First-principles data

r²SCAN predicts that CoInSn4 (space group P4/mmm) has a ρλ figure of merit for c-axis transport of 13.76 10⁻¹⁶ Ω m².